Simulation summary

| Crystal | Symmetry | Functional | Result |
|---|---|---|---|
| RhMnLaSi2 | No. 119 | DFT (r2SCAN) | occupation n_4d per Rh atom 8.4; centre of gravity of the occupied Rh 4d states with respect to the Fermi energy -2.99 eV; occupation n_3p per Si atom 3.0; centre of gravity of the occupied Si 3p states with respect to the Fermi energy -3.25 eV |
| K3HoP2O8 | No. 11 | DFT (r2SCAN) | occupation n_3p per K atom 6.0; K 3p-band center vs. VBM (occupied states) -11.42 eV; occupation n_5d per Ho atom 1.2; Ho 5d-band center vs. VBM (occupied states) -3.43 eV; occupation n_3p per P atom 1.1; P 3p-band center vs. VBM (occupied states) -4.76 eV |
| Ba5Nb4O15 | P-3m1 | DFT (r2SCAN) | occupation n_5p per Ba atom 5.9; Ba 5p-band center vs. VBM (occupied states) -10.19 eV; occupation n_4d per Nb atom 2.6; Nb 4d-band center vs. VBM (occupied states) -3.14 eV; occupation n_2p per O atom 5.0; O 2p-band center vs. VBM (occupied states) -1.79 eV |
| Cu2Fr3Cl6 | No. 139 | r2SCAN+rVV10 | occupation n_3d per Cu atom 9.6; centre of gravity of the occupied Cu 3d states with respect to the Fermi energy -1.55 eV; occupation n_3p per Cl atom 5.7; centre of gravity of the occupied Cl 3p states with respect to the Fermi energy -2.78 eV |
| FeKCl3 | No. 62 | r2SCAN+U | occupation n_3p per K atom 6.0; K 3p-band center vs. VBM (occupied states) -12.28 eV; occupation n_3d per Fe atom 6.2; Fe 3d-band center vs. VBM (occupied states) -3.34 eV; occupation n_3p per Cl atom 5.7; Cl 3p-band center vs. VBM (occupied states) -2.37 eV |
| Zn2Sc5Sb | No. 140 | DFT (r2SCAN) | occupation n_5p per Sb atom 4.1; centre of gravity of the occupied Sb 5p states with respect to the Fermi energy -3.53 eV |
| GaPtIrSc | No. 47 | DFT (r2SCAN) | occupation n_3d per Sc atom 1.9; centre of gravity of the occupied Sc 3d states with respect to the Fermi energy -3.58 eV; occupation n_5d per Ir atom 8.1; centre of gravity of the occupied Ir 5d states with respect to the Fermi energy -3.09 eV; occupation n_5d per Pt atom 8.9; centre of gravity of the occupied Pt 5d states with respect to the Fermi energy -4.21 eV |
| Tl2Hg2ZrCl6 | C2/m | r2SCAN+rVV10 | occupation n_6s per Tl atom 1.9; Tl 6s-band center vs. VBM (occupied states) -4.27 eV; occupation n_6p per Tl atom 0.9; occupation n_5d per Hg atom 10; Hg 5d-band center vs. VBM (occupied states) -4.84 eV; occupation n_4d per Zr atom 2.4 |
| C18H14Cl2N2Zn | No. 2 | r2SCAN+rVV10 | occupation n_2p per N atom 3.7; N 2p-band center vs. VBM (occupied states) -4.53 eV; occupation n_1s per H atom 0.7; H 1s-band center vs. VBM (occupied states) -5.52 eV; occupation n_3d per Zn atom 10; Zn 3d-band center vs. VBM (occupied states) -4.87 eV |
| Sc8Zn2In | C2/m | DFT (r2SCAN) | occupation n_3d per Sc atom 1.9; centre of gravity of the occupied Sc 3d states with respect to the Fermi energy -1.06 eV; occupation n_3d per Zn atom 9.9; centre of gravity of the occupied Zn 3d states with respect to the Fermi energy -7.19 eV; occupation n_5s per In atom 1.3; centre of gravity of the occupied In 5s states with respect to the Fermi energy -5.75 eV |
| Au2PdMg3La3 | No. 189 | DFT (r2SCAN) | occupation n_5d per La atom 2.5; centre of gravity of the occupied La 5d states with respect to the Fermi energy -1.97 eV; occupation n_4f per La atom 0.2; centre of gravity of the occupied La 4f states with respect to the Fermi energy -1.67 eV; occupation n_4d per Pd atom 9.5; centre of gravity of the occupied Pd 4d states with respect to the Fermi energy -3.18 eV |
| InYRb2Cl6 | No. 14 | r2SCAN+rVV10 | occupation n_4p per Rb atom 6.0; Rb 4p-band center vs. VBM (occupied states) -9.85 eV; occupation n_4d per Y atom 1.6; occupation n_5s per In atom 1.9; In 5s-band center vs. VBM (occupied states) -1.89 eV; occupation n_5p per In atom 0.8 |
| Co3ScGe2 | No. 12 | DFT (r2SCAN) | occupation n_4p per Ge atom 3.2; centre of gravity of the occupied Ge 4p states with respect to the Fermi energy -3.77 eV |
| Mo2W5V | No. 139 | DFT (r2SCAN) | occupation n_3d per V atom 3.9; centre of gravity of the occupied V 3d states with respect to the Fermi energy -1.94 eV; occupation n_5d per W atom 4.9; centre of gravity of the occupied W 5d states with respect to the Fermi energy -2.94 eV; occupation n_4d per Mo atom 5.2; centre of gravity of the occupied Mo 4d states with respect to the Fermi energy -3.04 eV |
| InTe | C2/m | r2SCAN+rVV10 | occupation n_5s per In atom 1.2; In 5s-band center vs. VBM (occupied states) -5.29 eV; occupation n_5p per In atom 1.7; occupation n_5s per Te atom 1.7; Te 5s-band center vs. VBM (occupied states) -10.89 eV; occupation n_5p per Te atom 4.3 |
| Cu2La2AsO2Te | No. 99 | DFT (r2SCAN) | occupation n_4s per As atom 1.7; centre of gravity of the occupied As 4s states with respect to the Fermi energy -10.88 eV; occupation n_4p per As atom 4.1; centre of gravity of the occupied As 4p states with respect to the Fermi energy -2.67 eV; occupation n_2p per O atom 4.7; centre of gravity of the occupied O 2p states with respect to the Fermi energy -3.71 eV |
| Rh2NpGe2 | No. 139 | DFT (r2SCAN) | occupation n_4s per Ge atom 1.3; centre of gravity of the occupied Ge 4s states with respect to the Fermi energy -9.56 eV; occupation n_4p per Ge atom 2.7; centre of gravity of the occupied Ge 4p states with respect to the Fermi energy -3.82 eV |
| FeHf3B7 | No. 63 | DFT (r2SCAN) | occupation n_5d per Hf atom 3.0; centre of gravity of the occupied Hf 5d states with respect to the Fermi energy -3.92 eV; occupation n_3d per Fe atom 6.8; centre of gravity of the occupied Fe 3d states with respect to the Fermi energy -2.67 eV; occupation n_2p per B atom 2.5; centre of gravity of the occupied B 2p states with respect to the Fermi energy -5.30 eV |
| Ag2EuBaS2F2 | No. 99 | DFT (r2SCAN) | occupation n_4f per Eu atom 6.8; centre of gravity of the occupied Eu 4f states with respect to the Fermi energy -0.15 eV; occupation n_3p per S atom 5.0; centre of gravity of the occupied S 3p states with respect to the Fermi energy -4.22 eV; occupation n_2p per F atom 5.6; centre of gravity of the occupied F 2p states with respect to the Fermi energy -6.95 eV |
| Ag5Sc4Sr | No. 123 | DFT (r2SCAN) | occupation n_3d per Sc atom 1.9; centre of gravity of the occupied Sc 3d states with respect to the Fermi energy -1.71 eV; occupation n_4d per Ag atom 9.8; centre of gravity of the occupied Ag 4d states with respect to the Fermi energy -5.27 eV |
| PtFeSc2 | No. 123 | DFT (r2SCAN) | occupation n_3d per Sc atom 1.9; centre of gravity of the occupied Sc 3d states with respect to the Fermi energy -2.12 eV; occupation n_3d per Fe atom 6.8; centre of gravity of the occupied Fe 3d states with respect to the Fermi energy -2.09 eV; occupation n_5d per Pt atom 9.0; centre of gravity of the occupied Pt 5d states with respect to the Fermi energy -3.79 eV |
| Cr2Rh3Ir3 | Pm | DFT (r2SCAN) | occupation n_3d per Cr atom 5.0; centre of gravity of the occupied Cr 3d states with respect to the Fermi energy -2.50 eV; occupation n_4d per Rh atom 8.2; centre of gravity of the occupied Rh 4d states with respect to the Fermi energy -3.39 eV; occupation n_5d per Ir atom 7.8; centre of gravity of the occupied Ir 5d states with respect to the Fermi energy -3.73 eV |
| Sn3AlAu4Ba2 | No. 115 | DFT (r2SCAN) | occupation n_5p per Ba atom 6.0; centre of gravity of the occupied Ba 5p states with respect to the Fermi energy -13.58 eV; occupation n_5d per Au atom 9.7; centre of gravity of the occupied Au 5d states with respect to the Fermi energy -4.92 eV; occupation n_3p per Al atom 2.4; centre of gravity of the occupied Al 3p states with respect to the Fermi energy -2.90 eV |
| AlTi2Sb3 | No. 115 | DFT (r2SCAN) | occupation n_3d per Ti atom 3.0; centre of gravity of the occupied Ti 3d states with respect to the Fermi energy -1.49 eV; occupation n_3p per Al atom 2.2; occupation n_5s per Sb atom 1.6; centre of gravity of the occupied Sb 5s states with respect to the Fermi energy -9.46 eV; occupation n_5p per Sb atom 3.5 |
| Mn7YO12 | No. 204 | r2SCAN+U | occupation n_4d per Y atom 1.1; centre of gravity of the occupied Y 4d states with respect to the Fermi energy -4.82 eV; occupation n_3d per Mn atom 4.9; centre of gravity of the occupied Mn 3d states with respect to the Fermi energy -4.82 eV; occupation n_2p per O atom 5.1; centre of gravity of the occupied O 2p states with respect to the Fermi energy -4.73 eV |
| Rh5Mg2ScP2 | No. 127 | DFT (r2SCAN) | occupation n_3d per Sc atom 1.8; centre of gravity of the occupied Sc 3d states with respect to the Fermi energy -2.57 eV; occupation n_4d per Rh atom 8.4; centre of gravity of the occupied Rh 4d states with respect to the Fermi energy -3.14 eV; occupation n_3p per P atom 3.5; centre of gravity of the occupied P 3p states with respect to the Fermi energy -6.04 eV |
| ThAgTlBr6 | No. 163 | r2SCAN+rVV10 | occupation n_6s per Tl atom 2.0; Tl 6s-band center vs. VBM (occupied states) -3.68 eV; occupation n_6p per Tl atom 0.8; occupation n_4d per Ag atom 9.9; Ag 4d-band center vs. VBM (occupied states) -2.07 eV; occupation n_6d per Th atom 2.1 |
| C6H13NO2 | No. 1 | r2SCAN+rVV10 | occupation n_2p per C atom 2.9; C 2p-band center vs. VBM (occupied states) -4.12 eV; occupation n_1s per H atom 0.7; H 1s-band center vs. VBM (occupied states) -4.85 eV; occupation n_2p per O atom 4.7; O 2p-band center vs. VBM (occupied states) -2.39 eV |
| Hg4BiSe2Cl5 | No. 14 | r2SCAN+rVV10 | occupation n_6s per Bi atom 2.0; Bi 6s-band center vs. VBM (occupied states) -9.30 eV; occupation n_6p per Bi atom 1.8; occupation n_5d per Hg atom 9.9; Hg 5d-band center vs. VBM (occupied states) -5.60 eV; occupation n_4p per Se atom 4.7 |
| PdLi2TeO6 | No. 146 | DFT (r2SCAN) | occupation n_2p per O atom 5.0; O 2p-band center vs. VBM (occupied states) -2.64 eV |
| Ir2NiFe | No. 119 | DFT (r2SCAN) | occupation n_3d per Fe atom 6.5; centre of gravity of the occupied Fe 3d states with respect to the Fermi energy -3.61 eV; occupation n_3d per Ni atom 8.8; centre of gravity of the occupied Ni 3d states with respect to the Fermi energy -2.32 eV; occupation n_5d per Ir atom 8.0; centre of gravity of the occupied Ir 5d states with respect to the Fermi energy -3.77 eV |
| Ir2La4F | No. 227 | DFT (r2SCAN) | occupation n_2p per F atom 5.5; centre of gravity of the occupied F 2p states with respect to the Fermi energy -7.36 eV |